Computed values

tetragonal CaGeN2(110)/tetragonal CaO2(001) heterostructure by r2SCAN+rVV10 with HSE06 band edges => hole barrier from CaGeN2 into CaO2 1.64 eV
trigonal La2O2Se(0001)/monoclinic ZnSiO3(100) heterostructure by r2SCAN+rVV10 with HSE06 band edges => hole barrier from La2O2Se into ZnSiO3 2.75 eV, electron barrier from ZnSiO3 into La2O2Se 0.46 eV
I41/a BaMoO4(001) on Fd-3m Si(100) by r2SCAN+rVV10 with HSE06 band edges => hole barrier from BaMoO4 into Si -4.45 eV, electron barrier from Si into BaMoO4 -0.0402 eV
cubic SrSe(100)/orthorhombic FeAs2(101) heterostructure by r2SCAN+rVV10 with HSE06 band edges => hole barrier from SrSe into FeAs2 -0.545 eV, electron barrier from FeAs2 into SrSe 1.07 eV
tetragonal HgCdTe2(100) [zincblende (110)]/monoclinic Pb2O3(100) heterostructure by r2SCAN+rVV10 with HSE06 band edges => hole barrier from HgCdTe2 into Pb2O3 1.79 eV, electron barrier from Pb2O3 into HgCdTe2 0.24 eV
orthorhombic SrZrO3(010)/monoclinic V2Se9(110) heterostructure by r2SCAN+rVV10 with HSE06 band edges => hole barrier from SrZrO3 into V2Se9 -2.01 eV, electron barrier from V2Se9 into SrZrO3 1.76 eV
tetragonal BaSe3(001)/cubic Lu2O3(100) heterostructure by r2SCAN+rVV10 with HSE06 band edges => hole barrier from BaSe3 into Lu2O3 2.02 eV, electron barrier from Lu2O3 into BaSe3 -1.84 eV
hexagonal ZnO(11-20)/cubic LiBr(100) heterostructure by r2SCAN+rVV10 with HSE06 band edges => hole barrier from ZnO into LiBr 0.0551 eV, electron barrier from LiBr into ZnO -3.56 eV
I-42d ZnSnP2(110) on I-42d AgInS2(110) by r2SCAN+rVV10 with HSE06 band edges (remark: not checked against measurements) => hole barrier from ZnSnP2 into AgInS2 0.52 eV, electron barrier from AgInS2 into ZnSnP2 0.78 eV
Pnma MoO3(100) on Ia-3 Ho2O3(100) by r2SCAN+rVV10 with HSE06 band edges (remark: 4f levels left out) => hole barrier from MoO3 into Ho2O3 -0.04 eV, electron barrier from Ho2O3 into MoO3 -2.38 eV
cubic La2Hf2O7(110)/orthorhombic CaPtO3(110) heterostructure by r2SCAN+rVV10 with HSE06 band edges => hole barrier from La2Hf2O7 into CaPtO3 -0.73 eV, electron barrier from CaPtO3 into La2Hf2O7 2.07 eV
cubic CeO2(110)/cubic AlP(110) heterostructure by r2SCAN+rVV10 with HSE06 band edges => hole barrier from CeO2 into AlP -2.36 eV, electron barrier from AlP into CeO2 -1.14 eV